Simulation summary

PtW7O24 (space group P-1) by r2SCAN+U -> volume of the conventional unit cell 824.3 Å³, number of atoms in the cell 64, volume per atom 12.88 Å³
SrGeN2O8 (space group C2/m) by SOGGA11 -> volume of the conventional unit cell 289.6 Å³, number of formula units Z 2
SrAl2SnO6 (space group R3, #146) by DFT (PBEsol) -> volume of the conventional unit cell (hexagonal axes) 319.6 Å³, number of atoms in the cell 30
BAlSb2 (space group P3m1, #156) by DFT (r2SCAN) -> volume of the conventional unit cell (Z = 1) 94.63 Å³
CaCuAl (space group Pnma, #62) by DFT (r2SCAN) -> volume of the conventional unit cell 236.4 Å³, number of formula units Z 4
Ca3Ag7Ga4 (space group C2/m, #12) by DFT (r2SCAN) -> volume of the conventional unit cell 567.0 Å³, number of atoms in the cell 28
V3PdC (space group Pm-3m, #221) by DFT (r2SCAN) -> volume of the conventional unit cell (5 atoms) 62.65 Å³
SrAgBi (space group I4_1md, #109) by DFT (r2SCAN) -> volume of the conventional unit cell 378.6 Å³, number of atoms in the cell 12, volume per atom 31.55 Å³
Fe2NiNO (space group I4mm) by PET-OMat-S (machine-learned potential) (remark: doubtful: it relaxed to a cell whose proportions differ from the given one's by over 8%) -> volume of the conventional unit cell (10 atoms) 114.2 Å³
Mn2NiAu (space group I4/mmm, #139) by DFT (r2SCAN) -> volume of the conventional unit cell 114.9 Å³, number of formula units Z 2
CoNiSn (space group P3m1) by PET-OMat-S (machine-learned potential) -> volume of the conventional unit cell (Z = 2) 83.04 Å³
PdCu8 (space group I4/mmm, #139) by MEAM (force field) -> volume of the conventional unit cell 213.9 Å³, number of atoms in the cell 18